Calculated properties

Calculations on amorphous Ge25Te38Se37 with r2SCAN with HSE06's shift (remark: a learned potential made the glass; this method failed a lab check: Tauc gap, between like materials) yield a calculated Tauc gap of 0.984 eV.

With DFT-r2SCAN, we obtain for In$_2$MgAs$_2$ [P6$_3$/mmc, hexagonal] a band centre from the Fermi level (filled shells, As 4p) of -2.91 eV.

Calculations on GaIn$_3$AsSb$_3$ [R3m, rhombohedral] with MACE-MPA-0 (machine-learned potential) yield a volume of 33 Å³/atom.

Calculations on C-type Ho$_2$O$_3$(110) with a hexagonal LiPd(10$\bar{1}$0) overlayer with r2SCAN+rVV10 (remark: this method failed a lab check: work of separation) yield a work of separation of 1.59 J/m².